Computed values

Ga4AlSb5 (R3m), interstitial H, in the growth that favours it most | r2SCAN+rVV10 with HSE06 band edges | ΔHf (EF = E_VBM + Eg/2): 1.70 eV
Zr4TiMoN6 (P3m1) | r2SCAN-L (remark: doubtful: it includes the strain energy of another functional's geometry) | enthalpy of formation: -1.57 eV per atom
Ru2CoAgAl6 (Amm2) | MS1 | electronic DOS in a window of about ±0.2 eV centered on the Fermi energy: 0.347 states/eV per atom
Ru2Ge (Pnma) | PBEsol+DMFT at 600 K with a fixed double counting | magnetic-ion PDOS normalized to the total DOS at the poorer DMFT gap edge (0 when the gap is absent or determined by a wide band): 0.00 %
Cu2HfSe3 (C2/m) | r2SCAN | energy above the convex hull: 0.0 meV atom⁻¹ | cohesion energy: 4.48 eV per atom | theoretical density: 7.18 g cm⁻³ | formation energy per atom including spin-orbit coupling: -0.855 eV per atom
Au4SnBi2Sb (I4/mmm) | r2SCAN+rVV10 | elastic constant C11: 182 GPa | elastic constant C12: 42.2 GPa | elastic constant C13: 43.3 GPa | elastic constant C33: 178 GPa | elastic constant C44: 5.4 GPa | elastic constant C66: 3.9 GPa
amorphous Si87Ca13 oxynitride with 66% N | r2SCAN+rVV10 (remark: a learned potential made the glass) | harmonic cV at 500 K: 0.938 J/(g K) | harmonic cV at 600 K: 1.00 J/(g K)
Li3PdNp2S6 (C2/m) | HSE06 | calculated VBM–CBM gap: 1.38 eV
SrGaO(BO3) (Pccn), Sr 3d core electrons, reference: strontium, in space group 225 | r2SCAN | core-level binding energy referenced to the VBM: 131.18 eV | core-level binding energy shift: -3.02 eV | ΔBE (initial-state contribution): -5.20 eV | final-state screening contribution to the chemical shift: 2.19 eV
tetragonal BaO2 (001)/orthorhombic Ta3N5 (110) heterointerface | r2SCAN+rVV10 with HSE06 band edges | hole barrier from BaO2 into Ta3N5: -0.61 eV | electron barrier from Ta3N5 into BaO2: 1.01 eV
Zr4NiGe (I422), (100) surface plane, 13.0 Å film | MS1 (remark: doubtful: it includes the strain energy of another functional's geometry) | E_surf: 2.09 J/m2
Tl2GeSe3 (P-1), Ge self-interstitial | HSE06 (remark: further charges may be stable) | (+2/0) defect level above the top of the valence band: 1.28 eV | (+2/0) defect level below the bottom of the conduction band: 0.31 eV
PbZnF6 (R-3), at 300 K | r2SCAN | κL: 4.2 W m⁻¹ K⁻¹ | lattice thermal conductivity without isotope scattering: 4.2 W m⁻¹ K⁻¹ | lattice thermal conductivity of a polycrystal with 100 nm grains: 3.3 W m⁻¹ K⁻¹ | lattice component of thermal diffusivity: 1.6 mm²/s | isochoric heat capacity per unit volume: 2.59 MJ/(m³ K) | Cv-weighted anharmonic phonon linewidth as % of frequency: 4.7
Sr2Ru4Si3Ge (Amm2) | MACE-MPA-0 (machine-learned potential) | lowest Γ-point phonon frequency excluding acoustic modes (imaginary reported as negative): 98.09 cm^-1
CaYPd5Ge2 (P4/mmm) | r2SCAN | bare intraband plasma frequency ħω_p: 4.37 eV | ħω of the lowest plasmon: 11.63 eV | negative of the ratio of the real to the imaginary part of the permittivity at 633 nm: 0.69 | solar absorptance of an opaque sample: 38 % | daylight transmittance of a 10 nm film: 34 % | bandwidth of hyperbolic dispersion: 0.00 eV
MnGeF6 (Fm-3m) | HSE06 | Δn at 193 nm (HSE06 bands): 0.063 | 193 nm refractive index calculated with the HSE06 hybrid functional: 1.54
Mg2Zn3Al (R-3m) | r2SCAN | volume-specific absorption cross-section σ_abs/V of a small sphere in H₂O (400–700 nm): 6.5 μm²/μm³ | volume-specific absorption cross-section σ_abs/V of a small sphere in H₂O (700–1350 nm): 1.8 μm²/μm³
ZrTaC2 (R-3m), neutral missing Ta atom, 32-atom cell | r2SCAN | electronic DOS in a window of about ±0.4 eV centered on the Fermi energy: 0.210 states/eV per atom
Sr4SeTe3 (Cmmm), +1.2% uniaxial strain along [100] | PBEsol | calculated VBM–CBM gap: 1.52 eV
Ba4AuGa (P4/mmm) | r2SCAN (remark: doubtful) | electronic DOS in a window of about ±0.2 eV centered on the Fermi energy: 1.034 states/eV per atom
Ti3MnCo4 (R-3m) | r2SCAN (remark: metallic, and in good metals electrons carry most of the heat) | Pugh's ductility index (B/G): 1.68 | speed of longitudinal sound waves: 6.51 km s⁻¹ | shear wave velocity: 3.75 km s⁻¹ | Debye velocity: 4.16 km s⁻¹ | Debye temperature TD: 528 K | amorphous limit of the lattice thermal conductivity: 1.4 W m⁻¹ K⁻¹
Na2AgAsSe4 (I-4) | BEEF-vdW | calculated VBM–CBM gap: 0.72 eV
KLiTe (P4/nmm), conduction electrons | HSE06+SOC | thermoelectric power at 600 K and a carrier density of 1e+18 cm⁻³: -410 μV K⁻¹ | thermoelectric power at 600 K and a carrier density of 1e+19 cm⁻³: -220 μV K⁻¹ | thermoelectric power at 600 K and a carrier density of 1e+20 cm⁻³: -77 μV K⁻¹
HfFeNiSi2 (I-4m2) | PET-OMat-S (machine-learned potential) (remark: without LO-TO splitting) | highest optical phonon frequency at Γ: 510 cm^-1
V2MnRh3 (Cmmm) | r2SCAN | shear modulus of elasticity: 99.5 GPa | tensile modulus: 257 GPa | Poisson's ratio: 0.29 | theoretical density: 9.46 g cm⁻³ | bulk modulus (K): 202 GPa | universal anisotropic index: 0.88
Y4ThN5 (I4/m) | r2SCAN+rVV10 | calculated VBM–CBM gap: 0.00 eV
C16H13BrFN3O2S (P-1) | r2SCAN+rVV10 | hole effective mass at 27° from [1−11]: 10 m₀ | hole effective mass at 20° from [011]: 21 m₀ | hole effective mass at 21° from [11−1]: 25 m₀
MgTiRhIn (P4mm) | r2SCAN | magnitude of the In quadrupole coupling constant: 5.97 MHz | frequency of the uppermost In NQR line: 0.996 MHz
YCo3O6 (C2/m) | r2SCAN+U and r2SCAN | peak center of the strongest Raman line: 530 cm^-1 | Raman peak area percent (strongest line): 23 | Raman efficiency of the strongest peak: 210 ×10⁻⁹ per cm per sr | total Raman scattering efficiency: 890 ×10⁻⁹ per cm per sr | average ion-clamped dielectric constant: 5.30
SrRuAs2 (P4/nmm) | r2SCAN | L* (CIELAB colour): 77 | a*: -6 | CIELAB b*: 14 | C*ab: 15
RbPSe2S (Immm) | r2SCAN+rVV10 | highest phonon frequency ω_max: 538 cm^-1 | frequency of the highest longitudinal optical (LO) mode at the Γ point: 538 cm^-1 | phonon band centre: 185 cm^-1 | Debye temperature θD from the average phonon frequency: 355 K | widest phononic band gap: 88 cm^-1 | phonon zero-point energy EZP: 34.5 meV atom⁻¹
ilmenite-type LiTaO3 | r2SCAN | elastic constant C11: 241 GPa | elastic constant C12: 116 GPa | elastic constant C13: 18.8 GPa | elastic constant C33: 130 GPa | elastic constant C44: 19.4 GPa | elastic constant C14: 11.1 GPa